hybrid DFT (HSE06) run on monoclinic La3GaTe2 (C2/m) finished: net magnetic moment μ = 0.00 μ_B/atom
hybrid DFT (HSE06) run on orthorhombic Cr2Se2ClI (Pmm2), biaxially strained by +1% in the (001) plane finished: net magnetic moment μ = 1.00 μ_B/atom
DFT (r2SCAN) run on Mo3MnB4 (Pmm2) finished: net magnetic moment μ = 0.34 μ_B/atom
rVV10 run on MoBr4 (C2/m), +0.8% uniaxial strain along [001] finished: net magnetic moment μ = 0.20 μ_B/atom
PBEsol+U run on monoclinic K6Fe2O5 (Cm), [001] axis strained uniaxially by +0.8% finished: net magnetic moment μ = 0.00 μ_B/atom
DFT (r2SCAN) run on rhombohedral V7Rh6 (R-3m) finished: net magnetic moment μ = 0.00 μ_B/atom
DFT (r2SCAN) run on hexagonal SnO (P6_3mc) finished: net magnetic moment μ = 0.00 μ_B/atom
N12 run on cubic Zr2Co6B (Fm-3m) finished: net magnetic moment μ = 0.28 μ_B/atom
HSE12s run on hexagonal Ni3In (P6_3/mmc), under an applied pressure of 12 GPa finished: net magnetic moment μ = 0.52 μ_B/atom
DFT (r2SCAN) run on orthorhombic Y3AmV4O16 (C222) finished: net magnetic moment μ = 0.25 μ_B/atom
DFT (r2SCAN) run on tetragonal WPt6Zn (P4/mmm) finished: net magnetic moment μ = 0.00 μ_B/atom
DFT (r2SCAN) run on orthorhombic MnFeZn2 (Cmmm) finished: net magnetic moment μ = 1.46 μ_B/atom